Computed values

Q: What does PBEsol give for CeB4 [P4/mbm, No. 127]?
A: The spin contribution to the Ce magnetic moment is 0.00 Bohr magnetons.